{"formula": "C10H8AgN3O2", "sg": "P2/c", "case": "holes", "xc": "HSE06 with spin–orbit coupling", "(PF/τ)_max (300 K) [×10¹⁰ W/(m K² s)]": 15, "(PF/τ)_max (600 K) [×10¹⁰ W/(m K² s)]": 25, "(PF/τ)_max (900 K) [×10¹⁰ W/(m K² s)]": 32}